LaSi4Ge (Cm) was studied in DFT-PBEsol, where its cell volume V equals 222.1 Å³, its number of formula units Z equals 2 and its volume per atom equals 18.51 Å³.
Within PBE+D3(BJ), In2AlAs3 (I-4m2) is found to have a unit-cell volume (Z = 2) of 320.3 Å³ and a volume per atom of 26.69 Å³.
Within rev-vdW-DF2, CuAu-ordered InGaSb2 is found to have a volume of the conventional unit cell of 133.3 Å³ and a number of formula units Z of 1.
LaMnBiO6 (P312) was studied in r2SCAN+rVV10 (remark: not the ground state), where its cell volume equals 123.6 Å³, its number of formula units Z equals 1 and its volume per atom equals 13.73 Å³.